First-principles data

| formula | space group | system | functional | remark | Seebeck coefficient at room temperature and a carrier concentration of 1e+18 cm⁻³ [uV/K] | Seebeck coefficient at room temperature and a carrier concentration of 1e+19 cm⁻³ [uV/K] | Seebeck coefficient at room temperature and a carrier concentration of 1e+20 cm⁻³ [uV/K] | Seebeck coefficient at room temperature and a carrier concentration of 1e+21 cm⁻³ [uV/K] |
|---|---|---|---|---|---|---|---|---|
| AlNb3(PO4)6 | R3 | electrons | r²SCAN + spin-orbit coupling | The electrons are so heavy that they may hop rather than move in bands, which the calculation assumes | -709 | -511 | -313 | -121 |
| orthorhombic Au5O2Rb7 | Immm | free holes | r²SCAN + spin-orbit coupling | The undoped crystal's own electrons and holes change the coefficient by 10 μV/K or more up to 10¹⁸ per cm³ at 600 K and up to 10²⁰ at 900 K, and the second set's often at heavier doping and lower temperature too. Those values, of which some even have their sign reversed, hang on the gap, and on giving electrons and holes the same relaxation time. r2SCAN usually makes a gap too narrow | 656 | 458 | 259 | 61 |